DFT (r2SCAN) gives Y6PtS4 (Cmcm) a volume of the unit cell (Z = 4) of 1002 Å³. DFT (r2SCAN) predicts that MgZn3S4 (C2) has a unit-cell volume of 574.7 Å³ and a number of formula units Z of 4. optB88-vdW gives SrCu2SiAs (I4mm) a volume of the unit cell (10 atoms) of 186.2 Å³ and a volume per atom of 18.62 Å³. r2SCAN+U predicts that Fe11O16 (Cc) has a volume of the conventional unit cell of 1177 Å³ and a number of formula units Z of 4. DFT-LDA gives SrLa (R-3m) a unit cell volume (hexagonal axes) of 231.2 Å³ and a number of formula units Z of 3. SevenNet-0 (machine-learned potential) gives BaLaFeO4 (I4mm) a cell volume of 213.2 Å³ and a number of formula units Z of 2. DFT-LDA predicts that RbTlGe2Cl6 (R3) has a volume of the conventional unit cell (hexagonal axes) of 775.4 Å³, a number of atoms in the cell of 30 and a volume per atom of 25.85 Å³. DFT (r2SCAN) gives Zr3GeCN (P-3m1) a conventional cell volume (Z = 2) of 179.5 Å³ and a volume per atom of 14.96 Å³. DFT (PBE) predicts that HfSiC2 (R3m) has a cell volume (hexagonal axes, 12 atoms) of 159.3 Å³ and a volume per atom of 13.28 Å³. PET-OMat-S (machine-learned potential) predicts that Fe4GeSi3 (R3) has a conventional cell volume (hexagonal axes) of 272.9 Å³ and a number of formula units Z of 3. PET-OMAD-S (machine-learned potential) gives Cs2PbCl3I (I4mm) a unit-cell volume of 571.0 Å³ and a number of formula units Z of 2. DFT (r2SCAN) predicts that LaPtP (P6_3/mmc) has a unit cell volume (6 atoms) of 127.4 Å³ and a volume per atom of 21.23 Å³. r2SCANh gives Tl6TeO12 (R-3) a cell volume V (hexagonal axes, Z = 3) of 765.5 Å³. CHGNet 0.3.0 (machine-learned potential) gives Ca2ScVO6 (I4/m) a cell volume V of 236.9 Å³ and a number of formula units Z of 2. MS-PBEl predicts that In2AlSe4 (I-42m) has a unit-cell volume of 432.8 Å³, a number of atoms in the cell of 14 and a volume per atom of 30.92 Å³. hybrid DFT (HSE06) gives Ti2CuAl3 (P6_3/mmc) (remark: doubtful) a cell volume V (12 atoms) of 181.8 Å³.